Computed values

ordered YAgGe0.5Si0.5 (space group P-6m2, hexagonal) by r2SCAN → maximum ρλ over the transport axes 107 ×10⁻¹⁶ Ω m²
MgZr5N6 (space group C2/m) by r2SCAN → maximum ρλ over the transport axes 17.3 ×10⁻¹⁶ Ω m²
TaCuZnGa (space group Pmmm) by r2SCAN → maximum ρλ over the transport axes 20.1 ×10⁻¹⁶ Ω m²
Sc4CuC2 (space group Cmcm, orthorhombic) by r2SCAN → maximum ρλ over the transport axes 73.8 ×10⁻¹⁶ Ω m²
Ru2CrAl (space group P4/mmm, tetragonal) by r2SCAN → maximum ρλ over the transport axes 13.8 ×10⁻¹⁶ Ω m²
Pd12AlSb3 (space group P4/mmm, tetragonal) by r2SCAN → maximum ρλ over the transport axes 30.3 ×10⁻¹⁶ Ω m²
Ni5Si2P3 (space group Pbca, orthorhombic) by r2SCAN → maximum ρλ over the transport axes 57.2 ×10⁻¹⁶ Ω m²
Nb3S5 (space group P1, triclinic) by r2SCAN → maximum ρλ over the transport axes 605 ×10⁻¹⁶ Ω m²
VMo2CoP4 (space group P-3m1, trigonal) by r2SCAN → maximum ρλ over the transport axes 22.0 ×10⁻¹⁶ Ω m²
Sc3Ru2Cd (space group P4/mmm, tetragonal) by r2SCAN → maximum ρλ over the transport axes 11.0 ×10⁻¹⁶ Ω m²
RhGeS3 (space group P21/m, monoclinic) by r2SCAN+rVV10 → maximum ρλ over the transport axes 57.4 ×10⁻¹⁶ Ω m²
HfZrNiP (space group P21/m) by r2SCAN → maximum ρλ over the transport axes 47.6 ×10⁻¹⁶ Ω m²
Y2RhCu3 (space group Fmmm) by r2SCAN → maximum ρλ over the transport axes 19.2 ×10⁻¹⁶ Ω m²
Mg2Pt2Ge (space group C2/c, monoclinic) by r2SCAN → maximum ρλ over the transport axes 24.8 ×10⁻¹⁶ Ω m²
Ga3Ge (space group P63/mmc, hexagonal) by r2SCAN → maximum ρλ over the transport axes 6.24 ×10⁻¹⁶ Ω m²
Sc2Au8Al (space group Immm, orthorhombic) by r2SCAN → maximum ρλ over the transport axes 43.4 ×10⁻¹⁶ Ω m²
MgZrCoRh (space group P4mm, tetragonal) by r2SCAN → maximum ρλ over the transport axes 63.6 ×10⁻¹⁶ Ω m²
Fe3Al4 (space group I4/mmm) by r2SCAN → maximum ρλ over the transport axes 20.5 ×10⁻¹⁶ Ω m², spin polarization P of the electric current 48 %
YPt2Si (space group Cmcm, orthorhombic) by r2SCAN → maximum ρλ over the transport axes 31.4 ×10⁻¹⁶ Ω m²
Ni5B2 (space group C2/c, monoclinic) by r2SCAN → maximum ρλ over the transport axes 15.6 ×10⁻¹⁶ Ω m²
RhPdZn2 (space group P4/mmm, tetragonal) by r2SCAN → maximum ρλ over the transport axes 16.4 ×10⁻¹⁶ Ω m²
SrY4S6 (space group Cmcm, orthorhombic) by r2SCAN → maximum ρλ over the transport axes 375 ×10⁻¹⁶ Ω m²
SrMgAg4Sn2 (space group R-3m, rhombohedral) by r2SCAN → maximum ρλ over the transport axes 32.8 ×10⁻¹⁶ Ω m²
Ca7Mg6Si14 (space group P6/mmm, hexagonal) by r2SCAN → maximum ρλ over the transport axes 177 ×10⁻¹⁶ Ω m²